compound  space group  system  theory  lowest optical phonon frequency at Γ (imaginary shown as negative) [cm^-1]
Cu2CdSiSeTe3  Cm  -1% uniaxial strain along [100]  DFT (r2SCAN)  45.06